Computed values

hexagonal beryllium nitride | r2SCAN meta-GGA | magnetic moment per atom: 0.00 Bohr magnetons per atom
Rh-Au-Cu compound RhAuCu2 in P4/mmm, (110) surface, 3.9 Å thick film | HSE06 hybrid DFT (remark: doubtful: the k-mesh, or the interpolation on it, may be too coarse) | E_vac − EF: 5.08 eV
zirconium sulfide Zr2S in Pnnm, 300 K | r2SCAN meta-GGA (remark: metallic, and in good metals electrons carry most of the heat; the lattice part leaves out scattering by electrons, so may be too high) | PBEsol Wiedemann-Franz electronic thermal conductivity κel at 300 K: 6.1 W/(m K) | lattice thermal conductivity along the a axis: 6.0 W/(m K) | κL along b: 4.4 W/(m K) | c-axis lattice thermal conductivity: 12 W/(m K)
Al7N2P4As in R3m | OFR2 (remark: doubtful: it includes the strain energy of another functional's geometry) | E_f: -0.61 eV per atom
V6O7 in Fm-3m | r2SCAN meta-GGA | magnetic moment per atom: 0.00 Bohr magnetons per atom
W3Te5Se in Cm | r²SCAN+rVV10 | E_f: -0.16 eV per atom
nickel orthovanadate (Ni3V2O8) in Cmce, (010) surface, outermost layer a half-occupied layer of NiO2, subsurface NiVO2, from the bulk band edges | r²SCAN+U | surface IP: 6.65 eV
majindeite (Mg2Mo3O8), vacancy on the oxygen sublattice, Wyckoff position 2a (0, 0, 0.08) | r²SCAN with HSE06 band edges (remark: further charges may be stable) | PL band width W(300 K) for electron capture by the +1 state: 0.39 eV
CsTaSiS5 in P-1 | r²SCAN+rVV10 shifted to the HSE06 gap | direct-transition absorption onset at α = 10 × 10⁴ cm⁻¹: 1.94 eV | maximum theoretical PV efficiency for a 0.5-micrometer-thick absorber (direct absorption only): 28.1 %
defect chalcopyrite mercury gallium selenide in I-4, CB electrons | r²SCAN + spin-orbit coupling | thermopower S with 1e+18 carriers/cm³ at 300 K: -252 μV K⁻¹ | thermopower S with 1e+19 carriers/cm³ at 300 K: -93 μV K⁻¹ | thermopower S with 1e+20 carriers/cm³ at 300 K: -26 μV K⁻¹
V3AsTe3(21-31) in P63/m, outermost layer V, subsurface Te | r2SCAN meta-GGA | V magnetic moment (topmost sites, within atomic spheres): 0.73 Bohr magnetons
Ca2AlNbO6 in P21/c | r2SCAN meta-GGA | cohesive energy (Ec): 6.41 eV per atom
copper vanadium oxide CuVO3 in Im-3 | r2SCAN meta-GGA | E_f: -1.84 eV per atom
Rh-Pt-Ni-Al compound Rh2PtNiAl4 in R-3m | HISS | wavenumber of the lowest-lying optical phonon at the Brillouin zone centre (negative if imaginary): 91.28 cm-1
ordered Ga0.5Al0.5Te in P-6m2 | r²SCAN + spin-orbit coupling (remark: The undoped crystal's own electrons and holes change the coefficient by 10 μV/K or more up to 10¹⁸ per cm³ at 900 K, and the second set's often at heavier doping and lower temperature too. Those values hang on the gap, and on giving electrons and holes the same relaxation time. r2SCAN usually makes a gap too narrow. HSE06 gives these bands a gap of 1.10 eV) | Seebeck coefficient at zero doping and 600 K with 1/τ(E) ∝ DOS(E): 416 μV K⁻¹ | Seebeck coefficient at zero doping and 900 K with 1/τ(E) ∝ DOS(E): 250 μV K⁻¹
Ta-Mo-Ir compound Ta3Mo2Ir in P4/mmm | r2SCAN meta-GGA | average Bader volume of Ta: 14.5 Å³ | average Bader volume of Mo: 17.4 Å³ | average Bader volume of Ir: 20.6 Å³